{"formula": "LiSc", "sg": "P4/mmm", "xc": "PET-OMat-S (machine-learned potential)", "unit cell volume (Z = 1) [Å³]": 44.09}
{"formula": "Sc3LuN", "sg": "Pm-3m", "xc": "PBE", "unit cell volume (Z = 1) [Å³]": 98.08}
{"formula": "CsIn4As3S2", "sg": "P-4m2", "xc": "r2SCAN+rVV10", "volume of the unit cell [Å³]": 287.9, "number of formula units Z": 1}
{"formula": "Na2CdSnSSe3", "sg": "Cm", "xc": "HSE06", "cell volume V [Å³]": 475.8, "number of atoms in the cell": 16}
{"formula": "Sr6Cu3N5", "sg": "P42mc", "xc": "r2SCAN", "unit cell volume (28 atoms) [Å³]": 545.7, "volume per atom [Å³]": 19.49}
{"formula": "NdH2O2Cl", "sg": "P2_1/m", "xc": "MACE-MPA-0 (machine-learned potential)", "cell volume (Z = 2) [Å³]": 154.0}
{"formula": "alpha-strontium metatantalate", "xc": "r2SCAN", "volume of the conventional unit cell (Z = 4) [Å³]": 474.5}
{"formula": "GeSiN2O", "sg": "Cm", "xc": "r2SCAN", "conventional cell volume [Å³]": 128.5, "number of formula units Z": 2, "volume per atom [Å³]": 12.85}
{"formula": "Ag2PdPbO4", "sg": "I-4m2", "xc": "SevenNet-l3i5 (machine-learned potential)", "unit cell volume [Å³]": 228.9, "number of formula units Z": 2}
{"formula": "Ca7AuSn16O32", "sg": "Cm", "xc": "r2SCAN", "unit cell volume (112 atoms) [Å³]": 1718}
{"formula": "Cr(BF4)F2", "sg": "P-1", "xc": "r2SCAN+U", "cell volume [Å³]": 188.6, "number of formula units Z": 2}
{"formula": "Zr2TiAuN", "sg": "P4/mmm", "xc": "PBEsol", "unit cell volume (Z = 1) [Å³]": 80.01}
{"formula": "HfSiO", "sg": "P4/nmm", "xc": "MACE-MPA-0 (machine-learned potential)", "volume of the conventional unit cell (Z = 2) [Å³]": 77.45}
{"formula": "Hg3In2As4Se12", "sg": "P-42c", "xc": "r2SCAN+rVV10", "cell volume V (42 atoms) [Å³]": 1297}
{"formula": "Li2MnVF7", "sg": "Imma", "xc": "PBE+U", "volume of the unit cell [Å³]": 576.4, "number of formula units Z": 4}
{"formula": "CaIn2O4", "sg": "Cmcm", "xc": "r2SCAN", "cell volume V [Å³]": 354.0, "number of formula units Z": 4}
{"formula": "PdSc2N2", "sg": "I4/mmm", "xc": "r2SCAN", "cell volume V (10 atoms) [Å³]": 124.8}
{"formula": "NaBiSe2", "sg": "R-3m", "xc": "HSE12s", "unit cell volume (hexagonal axes, Z = 3) [Å³]": 322.3}
{"formula": "GaAl7P2As6", "sg": "Pm", "xc": "GFN1-xTB (tight binding)", "unit cell volume [Å³]": 348.0, "number of formula units Z": 1}
{"formula": "SrMg2Bi2", "sg": "I4/mmm", "xc": "HSE06", "unit cell volume (10 atoms) [Å³]": 310.2}
{"formula": "Li2NbF6", "sg": "C2/m", "xc": "r2SCAN", "volume of the unit cell (18 atoms) [Å³]": 190.7}
{"formula": "Hf3S3Se2Te", "sg": "Cm", "xc": "r2SCAN+D3(BJ)", "volume of the unit cell (18 atoms) [Å³]": 450.6}
{"formula": "B1 yttrium monotelluride", "xc": "r2SCAN+rVV10", "unit-cell volume [Å³]": 232.0, "number of formula units Z": 4}
{"formula": "Mo4CrSi3", "sg": "I4/mcm", "xc": "MACE-MPA-0 (machine-learned potential)", "unit cell volume (32 atoms) [Å³]": 437.7}
{"formula": "ordered ScRh2Zn0.5Cd0.5", "sg": "P4/mmm", "xc": "r2SCAN", "unit-cell volume [Å³]": 125.0, "number of atoms in the cell": 8}
{"formula": "WMoSi2", "sg": "P-6m2", "xc": "BEEF-vdW", "unit cell volume [Å³]": 59.92, "number of formula units Z": 1, "volume per atom [Å³]": 14.98}
{"formula": "VTa2TiN4", "sg": "P3m1", "xc": "MACE-MPA-0 (machine-learned potential)", "cell volume V [Å³]": 80.87, "number of atoms in the cell": 8}
{"formula": "MgZnO2", "sg": "P-4m2", "xc": "PBEsol", "unit cell volume [Å³]": 47.28, "number of formula units Z": 1}
{"formula": "SmPdAg2", "sg": "P4/mmm", "xc": "r2SCAN", "cell volume V [Å³]": 80.44, "number of atoms in the cell": 4, "volume per atom [Å³]": 20.11}
{"formula": "Mg8Ag6Sn", "sg": "R-3", "xc": "r2SCAN", "unit cell volume (hexagonal axes) [Å³]": 942.8, "number of formula units Z": 3, "volume per atom [Å³]": 20.95}
{"formula": "CaH2", "sg": "Fm-3m", "xc": "PBEsol", "unit-cell volume [Å³]": 154.6, "number of atoms in the cell": 12}
{"formula": "filled beta-Mn-type Mo3Ni2N", "xc": "r2SCAN", "cell volume V [Å³]": 288.7, "number of formula units Z": 4, "volume per atom [Å³]": 12.03}